First-principles data

DFT-r2SCAN run on BaCaSiSe2S2 [Pnma] finished: magnetic moment per formula unit = 0.00 μB
r²SCAN+rVV10 run on RbLa4InSb2Te2 [R-3m] finished: magnetic moment per formula unit = 0.00 μB
DFT-r2SCAN run on Mn2FeAs [F-43m] (remark: doubtful; other calculations of this phase find no net moment) finished: magnetic moment per formula unit = 3.0 μB
r²SCAN+U run on U2(C2O4)F6·2H2O [C2/c] finished: magnetic moment per formula unit = 0.00 μB
DFT-r2SCAN run on La2MgTiAl2 [C2/m] finished: magnetic moment per formula unit = 0.00 μB
vdW-DF2 run on CuCrS2 [R3m] (remark: other calculations of this phase find no net moment) finished: magnetic moment per formula unit = 3.0 μB
DFT-HSE06 run on Hf4TeO11 [P-1] finished: magnetic moment per formula unit = 0.00 μB
r²SCAN+rVV10 run on Cs₂Ca₂BiSb [P4mm] finished: magnetic moment per formula unit = 0.00 μB
DFT-r2SCAN run on YFe₂B₂ [I4/mmm] (remark: the magnetic order is undecided) finished: magnetic moment per formula unit = 2.97 μB
DFT-r2SCAN run on SrCu3SbO5 [P21] finished: magnetic moment per formula unit = 0.00 μB
r²SCAN+rVV10 run on AgPbTe₂ [Fd-3m] finished: magnetic moment per formula unit = 0.00 μB
r²SCAN+rVV10 run on LaNb2Os2 [I4/mmm] finished: magnetic moment per formula unit = 0.00 μB